DFT results

orthorhombic HgZnS2 (Pmn21) was studied in PET-OMAD-S (machine-learned potential), where its unit cell volume equals 175.8 Å³ and its number of formula units Z equals 2. rhombohedral Ga5As2Sb3 (R3m) was studied in r2SCAN-L, where its unit cell volume (hexagonal axes) equals 800.0 Å³ and its number of formula units Z equals 3. Within r2SCAN+rVV10, orthorhombic TaNi5 (Cmmm) is found to have a unit cell volume of 136.5 Å³ and a number of formula units Z of 2. Within PET-MAD-S 1.6 (machine-learned potential), CuPt-ordered InP0.5As0.5 (R3m) is found to have a unit cell volume (hexagonal axes, 12 atoms) of 324.5 Å³. MgWMoN4 (P2/m) was studied in r2SCAN, where its unit cell volume (14 atoms) equals 134.3 Å³ and its volume per atom equals 9.590 Å³. tetragonal ordered Mo2.5W0.5Ru2 (P4/mmm) was studied in PET-OMat-S (machine-learned potential), where its unit cell volume equals 152.2 Å³ and its number of atoms in the cell equals 10. orthorhombic ScV2N2 (Immm) was studied in r2SCAN, where its unit cell volume (Z = 2) equals 113.8 Å³ and its volume per atom equals 11.38 Å³. triclinic Cs2Al2O(PO4)2 (P-1) was studied in r2SCAN, where its unit cell volume equals 251.0 Å³ and its number of formula units Z equals 1.